MnSn6 [Cmcm, No. 63]; r²SCAN (remark: another spin order may be lower); magnetic moment: 3.66 μB per formula unit
Nb2Ni7Si5 [I4/mmm, No. 139]; r²SCAN; magnetic moment: 0.00 μB per formula unit
NbMoPt6 [P4/mmm, No. 123]; PBEsol; magnetic moment: 2.62 μB per formula unit
CdMn2Br6 [C2/m, No. 12]; r2SCAN+rVV10 (remark: other calculations of this phase find no net moment); magnetic moment: 10.00 μB per formula unit
ScNiSi [Pnma, No. 62]; r2SCAN+rVV10; magnetic moment: 0.00 μB per formula unit
Na4CaPd [Cmcm, No. 63]; r²SCAN; magnetic moment: 0.00 μB per formula unit
SrV2O4 [P2_1/c, No. 14]; r2SCAN+U; magnetic moment: 0.00 μB per formula unit
BaAg2CuF8 [I-4, No. 82]; HSE06; magnetic moment: 1.00 μB per formula unit